Computed values

1. As4 Ga5 Sb1 (R3m): PBEsol volume of the conventional unit cell (hexagonal axes) 714.6 Å³, number of formula units Z 3
2. Cr1 Ga2 Sc1 Se6 (Cm): r2SCAN+rVV10 volume of the conventional unit cell (20 atoms) 458.0 Å³, volume per atom 22.90 Å³
3. As8 P6 Sr3 (P21/c): r2SCAN+rVV10 volume of the conventional unit cell 842.5 Å³, number of formula units Z 2, volume per atom 24.78 Å³
4. Cd2 Rh1 Zn3 (P4/mmm): r2SCAN volume of the conventional unit cell (6 atoms) 97.11 Å³, volume per atom 16.18 Å³
5. Mn1 O32 Se8 Te7 (P1): r2SCAN volume of the conventional unit cell 735.4 Å³, number of formula units Z 1
6. Ti3CrAl2C2 (P3m1): PBEsol volume of the conventional unit cell 102.6 Å³, number of formula units Z 1
7. chalcopyrite ZnGeAs2: PBEsol volume of the conventional unit cell 357.7 Å³, number of formula units Z 4, volume per atom 22.36 Å³
8. Al1 Si1 Te3 (P-31m): r2SCAN+rVV10 volume of the conventional unit cell (10 atoms) 291.6 Å³
9. PbHgSeCl2 (Cmcm): r2SCAN volume of the conventional unit cell 544.8 Å³, number of atoms in the cell 20
10. ErBiCl6 (Amm2): r2SCAN+rVV10 volume of the conventional unit cell 384.5 Å³, number of formula units Z 2
11. Ag4 F5 Pd1 (I4/m): r2SCAN volume of the conventional unit cell (20 atoms) 293.6 Å³
12. EuGe2-type BaSi2: PBEsol volume of the conventional unit cell 73.78 Å³, number of atoms in the cell 3
13. zinc-blende CdTe (F-43m): PET-OMat-S (machine-learned potential) volume of the conventional unit cell (Z = 4) 291.1 Å³
14. Ca2 Ho1 O6 Ta1 (P21/c): r2SCAN volume of the conventional unit cell 259.6 Å³, number of formula units Z 2
15. Hf1 In2 O5 (Cmcm): PBEsol volume of the conventional unit cell 456.3 Å³, number of formula units Z 4, volume per atom 14.26 Å³
16. As4 Cd1 Rb2 Zn4 (Cmcm): r2SCAN volume of the conventional unit cell (Z = 4) 1015 Å³